Compound	Symmetry	System	Functional	Result
TiTa2Ir9	P4/mmm	-	DFT-r2SCAN	11 component of the elastic stiffness tensor in Voigt notation 545 GPa; 12 component of the elastic stiffness tensor in Voigt notation 238 GPa; 13 component of the elastic stiffness tensor in Voigt notation 237 GPa; 33 component of the elastic stiffness tensor in Voigt notation 543 GPa; 44 component of the elastic stiffness tensor in Voigt notation 268 GPa; 66 component of the elastic stiffness tensor in Voigt notation 270 GPa
Ca2IrMgO6	C2/m, No. 12	193Ir Mössbauer effect	DFT-r2SCAN	isomer shift at Ir nuclei with respect to a metallic Ir absorber 0.98 mm/s